{"compound": "Zr3Ti2MoN", "space_group": "Fd-3m", "method": "r2SCAN", "unit cell volume [Å³]": 1906, "number of atoms in the cell": 112}
{"compound": "SnZnBr6", "space_group": "R-3", "method": "PET-MAD-S 1.6 (machine-learned potential)", "unit cell volume (hexagonal axes) [Å³]": 667.4, "number of formula units Z": 3}